First-principles data

With LDA, we obtain for orthorhombic BiNbO4 (bismuth orthoniobate) (space group Cmc21, No. 36) a conventional cell volume of 315.8 Å³ and a number of formula units Z of 4.
Calculations on tetragonal PtAu2Zn (space group P4/mmm, No. 123) with AM05 yield a conventional cell volume (Z = 1) of 61.93 Å³ and a volume per atom of 15.48 Å³.
Calculations on trigonal ordered In0.25Al0.75Sb0.25As0.75 (space group P3m1, No. 156) with r2SCAN yield a conventional cell volume (8 atoms) of 206.3 Å³.
With SCAN, we obtain for cubic FePt (iron platinum) (space group Pm-3m, No. 221) (remark: not the ground state) a conventional cell volume (Z = 1) of 27.46 Å³.
Calculations on trigonal Li2MnZr2I12 (space group P312, No. 149) with r2SCAN+rVV10 yield a conventional cell volume of 582.4 Å³, a number of formula units Z of 1 and a volume per atom of 34.26 Å³.
With TPSS, we obtain for tetragonal Pb2ZrNbO6 (space group P4/mmm, No. 123) a conventional cell volume of 140.6 Å³, a number of formula units Z of 1 and a volume per atom of 14.06 Å³.
With PBE+D3(BJ), we obtain for BiSbSeTe2 (space group R3m) a conventional cell volume (hexagonal axes) of 460.5 Å³ and a number of atoms in the cell of 15.
Calculations on trigonal CoPt2Ni9 (space group P-3m1, No. 164) with EAM (force field) yield a conventional cell volume (Z = 1) of 134.8 Å³ and a volume per atom of 11.23 Å³.
Calculations on trigonal BaAlV2O8 (space group P-3m1, No. 164) with r2SCAN yield a conventional cell volume (Z = 1) of 180.0 Å³.
Calculations on orthorhombic Mn3FeS4 (space group Pmn21, No. 31) with r2SCAN yield a conventional cell volume of 333.3 Å³, a number of atoms in the cell of 16 and a volume per atom of 20.83 Å³.
With r2SCAN, we obtain for orthorhombic BaIrGa3 (space group Imma, No. 74) a conventional cell volume of 444.0 Å³, a number of atoms in the cell of 20 and a volume per atom of 22.20 Å³.
With r2SCAN+rVV10, we obtain for LiO2 (space group R-3m) a conventional cell volume (hexagonal axes) of 79.47 Å³, a number of atoms in the cell of 9 and a volume per atom of 8.830 Å³.
With HSE06, we obtain for tetragonal RbAgCdTe2 (space group I-4m2, No. 119) a conventional cell volume (10 atoms) of 331.1 Å³ and a volume per atom of 33.11 Å³.
Calculations on rhombohedral Cd5S3Te2 (space group R3m, No. 160) with r2SCAN yield a conventional cell volume (hexagonal axes) of 871.8 Å³, a number of formula units Z of 3 and a volume per atom of 29.06 Å³.
Calculations on Ti5VCrSb (space group Pmm2) with r2SCAN yield a conventional cell volume of 134.6 Å³ and a number of atoms in the cell of 8.
Calculations on hexagonal LiCaPO4 (lithium calcium orthophosphate) (space group P61, No. 169) with r2SCAN yield a conventional cell volume of 483.8 Å³ and a number of atoms in the cell of 42.